Calculated properties

Formula  Symmetry  Functional  Remark  Heat of formation [eV/atom]  measured
K2C3O3N3H  Cmcm  r2SCAN  -  -1.02  -
strontium dicarbide-I  -  PBE  -  0.02  formation enthalpy = -0.259 eV/atom (298 K)
PtCuZn2  Pmmn, #59  r2SCAN  -  -0.40  -
CaSnSiO5  C2/c, #15  RPBE  -  -2.31  -
BaSrPbBr6  P-31c, #163  r²SCAN+rVV10  -  -1.94  -
Co5Pt4  Fm-3m, #225  r2SCAN  -  -0.04  -
ordered PbSe0.8Te0.2  R-3m, #166  OFR2  doubtful: it includes the strain energy of another functional's geometry  -0.59  -
Y6GeSi2Se3  C2/m, #12  r2SCAN  -  -1.55  -
Zr3S  P6322  SevenNet-0 (machine-learned potential)  doubtful: it relaxed to a cell whose proportions differ from the given one's by over 8%  -0.68  -
SrSn4Se8  R-3m, #166  r²SCAN+rVV10  -  -0.66  -
Be3Al2Si6O18 beryl  -  r²SCAN+D3  -  -3.09  formation enthalpy = -9007 kJ/mol (beryl, 298 K)
L12 ZrRh3  -  r2SCAN  -  -0.74  -
TbCr2Si2  I4/mmm, #139  r2SCAN  -  -0.58  -
ZnS (zinc(II) sulfide)  P6_3mc, #186  r2SCAN  -  -0.98  ZnS (phase not stated): formation enthalpy = -206 kJ/mol (298 K)
Zn4Re2Te5O26  R-3, #148  r²SCAN+rVV10  -  -1.32  -
VZnCd2Pb3  C2/m, #12  r2SCAN  not the ground state  0.28  -
Ga2HfO5  C2/c, #15  r2SCAN  -  -2.62  -
Ca2Pd3Si5  Ibam, #72  r2SCAN  -  -0.68  -
HfRuIrTl  F-43m  RPA@r²SCAN  -  -0.36  -
Sr2Mg3In2  C2/m, #12  r2SCAN  -  -0.32  -
In3B4  P-1, #2  r2SCAN  -  0.04  -
ZrRhAl5  P4/mmm, #123  SCAN  doubtful: it includes the strain energy of another functional's geometry  -0.73  -
ZnI2 (zinc diiodide)  P-3m1, #164  r²SCAN+D3(BJ)  -  -0.81  formation enthalpy = -208 kJ/mol (CdI2 type)
Hg3ZrSe2F6  P-3m1, #164  r2SCAN  -  -2.29  -